formula	symmetry	functional	heat of formation [eV atom⁻¹]
orthorhombic GaB2Sb3	Imm2	PBEsol	0.30